Simulation summary

Calculations on monoclinic BeH$_5$O$_5$Sc (Cc, monoclinic) with DD-r2SCANH yield a bandgap difference (lowest direct − fundamental, DD-r2SCANH) of 0.00 eV. With DD-r2SCANH with spin-orbit coupling, we obtain for rhombohedral La$_2$N$_6$NbRe (R3, rhombohedral) a bandgap difference (lowest direct − fundamental, DD-r2SCANH) of 0.20 eV. Calculations on InGaO3 (R3m) with DD-r2SCANH with spin-orbit coupling yield a bandgap difference (lowest direct − fundamental, DD-r2SCANH) of 0.20 eV. Calculations on YAP (yttrium orthoaluminate) with DD-r2SCANH with spin-orbit coupling yield a bandgap difference (lowest direct − fundamental, DD-r2SCANH) of 0.00 eV. With DD-r2SCANH with spin-orbit coupling, we obtain for orthorhombic lead zinc vanadate hydroxide (P2$_1$2$_1$2$_1$, orthorhombic) a bandgap difference (lowest direct − fundamental, DD-r2SCANH) of 0.01 eV. With DD-r2SCANH with spin-orbit coupling, we obtain for brownmillerite barium indate a bandgap difference (lowest direct − fundamental, DD-r2SCANH) of 0.00 eV. Calculations on cubic Cl$_2$Hg$_3$Te$_2$ (I2$_1$3, cubic) with DD-r2SCANH with spin-orbit coupling yield a bandgap difference (lowest direct − fundamental, DD-r2SCANH) of 0.01 eV. With DD-r2SCANH, we obtain for monoclinic aluminum phosphate (P2$_1$, monoclinic) a bandgap difference (lowest direct − fundamental, DD-r2SCANH) of 0.02 eV. Calculations on rhombohedral SSiTe (R-3, rhombohedral) with DD-r2SCANH with spin-orbit coupling yield a bandgap difference (lowest direct − fundamental, DD-r2SCANH) of 0.12 eV. With DD-r2SCANH with spin-orbit coupling, we obtain for rhombohedral pyrochlore La$_3$O$_{14}$Sb$_3$Zn$_2$ a bandgap difference (lowest direct − fundamental, DD-r2SCANH) of 0.00 eV. With DD-r2SCANH with spin-orbit coupling, we obtain for monoclinic BaO$_8$PbW$_2$ (P2, monoclinic) a bandgap difference (lowest direct − fundamental, DD-r2SCANH) of 0.20 eV. With DD-r2SCANH, we obtain for orthorhombic potassium dihydrogen phosphate a bandgap difference (lowest direct − fundamental, DD-r2SCANH) of 0.03 eV.